formula; symmetry; method; result
fluorite-type Al2Cu; Fm-3m; BLYP; "cell volume V (12 atoms) 204.6 Å³; volume per atom 17.05 Å³"
SiTe; Cmc21; optB86b-vdW; cell volume V (Z = 4) 225.5 Å³